DFT results

- Bi1 Nb1 O6 Sn2 (R3): r2SCAN+rVV10 hole mass (harmonic mean over directions) 0.597 m_e
- wurtzite CdTe (P63mc): WC hole mass (harmonic mean over directions) 0.163 m_e [expt.: CdTe (F-43m): hole mass 0.72 m_e]
- Ca6 N6 O1 W2 (R-3), P = 9 GPa: r²SCAN hole mass (harmonic mean over directions) 0.888 m_e, median energy of the optical transitions 5.550 eV
- Be8 O7 Se1 (P3m1): HSE hole mass (harmonic mean over directions) 0.750 m_e